Calculated properties

r²SCAN run on Mg2HfZr in P21/m finished: interband ε2 (0.5 eV) = 75, interband ε2 (0.75 eV) = 36, interband ε2 (1 eV) = 38, interband ε2 (1.25 eV) = 37, interband ε2 (1.5 eV) = 29, interband ε2 (2 eV) = 28
HSE run on TlCeCoS3 in P21/m finished: calculated band gap = 1.51 eV
r²SCAN+rVV10 run on Na6Cd2O8 in No. 160 finished: bulk modulus = 67 GPa
r²SCAN+rVV10 run on In6Se3S2 in R-3m finished: highest phonon frequency = 210 cm-1, mean phonon frequency = 108 cm-1, Debye temperature of the mean phonon frequency = 208 K, widest phonon gap = 0 cm-1, zero point energy = 20.1 meV/atom, isochoric specific heat at 298 K = 0.270 J/(g K)
r²SCAN run on InSc3N2 in No. 194 finished: highest phonon frequency = 559 cm-1, mean phonon frequency = 304 cm-1, Debye temperature of the mean phonon frequency = 583 K, widest phonon gap = 52 cm-1, zero point energy = 56.5 meV/atom, isochoric specific heat at 298 K = 0.442 J/(g K)
r²SCAN run on LaPtGa2Al in Imm2 finished: mean Bader basin volume (La) = 22.2 Å³, mean Bader basin volume (Pt) = 29.6 Å³, mean Bader basin volume (Ga) = 19.0 Å³, mean Bader basin volume (Al) = 10.4 Å³
r²SCAN+U run on WMnLaSrO6 in No. 82 finished: electron density of states mass = 4.9 m_e, effective density of conduction states at 300 K = 2.7e+20 per cm³, distance to the next conduction band of its spin = 0.00 eV, hole mass = 4.3 m_e, hole density of states mass = 6.2 m_e, effective density of valence states at 300 K = 3.9e+20 per cm³
r²SCAN+U run on CrSnP2O8 in No. 11 finished: highest phonon frequency = 1272 cm-1, highest longitudinal phonon frequency at gamma = 1269 cm-1, mean phonon frequency = 486 cm-1, Debye temperature of the mean phonon frequency = 932 K, widest phonon gap = 180 cm-1, zero point energy = 90.4 meV/atom
r²SCAN+U run on TiGeF6 in No. 225 (remark: has imaginary modes) finished: most imaginary phonon frequency = -151 cm-1, highest phonon frequency = 678 cm-1, highest longitudinal phonon frequency at gamma = 668 cm-1
MS1 run on Cu2Ca3O5 in No. 71 finished: volume = 12.4 Å³/atom
r²SCAN+rVV10 run on Pb4SBr6 in No. 8 finished: mean Bader basin volume (Pb) = 25.4 Å³, mean Bader basin volume (S) = 31.1 Å³, mean Bader basin volume (Br) = 33.7 Å³
CCSD(T) embedded in RPA+ run on wurtzite AlN, Fe interstitial migration, 2+ charge state (remark: At the highest saddle the closed shell isn't the lowest electronic state; If the spin changes on the way, to 4 unpaired electrons, the barrier in r2SCAN could be as low as 1.30 eV; In HSE06 the form with 4 unpaired electrons is 0.10 eV lower, and its own barrier is 1.11 eV; If the spin changes on the way, to 2 unpaired electrons, the barrier in r2SCAN in the smaller cell could be as low as 1.97 eV; In earlier runs, with structures that HSE06 relaxed itself, its barrier was 3.36 eV, so r2SCAN's may not suit this or the later methods; this method missed its lab check) finished: migration barrier (within the (0 0 1) plane) = 3.50 eV